triclinic C₁₀H₁₄N₄O₃ (#2) by HSE06+D3(BJ) => cell volume 581.8 Å³, number of atoms in the cell 62, volume per atom 9.385 Å³
trigonal WCuAl (#151) by PBEsol => cell volume (Z = 3) 126.6 Å³
GeSiO4 (Cmmm) by MACE-MPA-0 (machine-learned potential) => cell volume 106.5 Å³, number of formula units Z 2, volume per atom 8.871 Å³
orthorhombic Rb₂PtS₂ (#71) by r2SCAN+SOC => cell volume (Z = 2) 264.4 Å³, volume per atom 26.44 Å³
tetragonal Ca₄In₂N (#141) by r2SCAN+rVV10 => cell volume 687.1 Å³, number of atoms in the cell 28, volume per atom 24.54 Å³
monoclinic Sc₄GeO₈ (#12) by MACE-MPA-0 (machine-learned potential) => cell volume 320.4 Å³, number of formula units Z 2, volume per atom 12.32 Å³
rhombohedral Hf₂In₂N (#166) by r²SCAN => cell volume (hexagonal axes, 15 atoms) 279.6 Å³, volume per atom 18.64 Å³
triclinic Li₂MoTe₃ (#2) by r²SCAN => cell volume (Z = 12) 1870 Å³
monoclinic Co₅(TeO₃)₄Br₂ (#15) by r2SCAN+U+rVV10 => cell volume (Z = 4) 1425 Å³
tetragonal ZrHfMo (#107) by r2SCAN+rVV10 => cell volume (6 atoms) 119.2 Å³, volume per atom 19.87 Å³
rhombohedral CdSe (#160) by r²SCAN => cell volume (hexagonal axes) 1039 Å³, number of formula units Z 18
orthorhombic Na₂UO₄ (#55) by r²SCAN => cell volume 193.4 Å³, number of formula units Z 2, volume per atom 13.82 Å³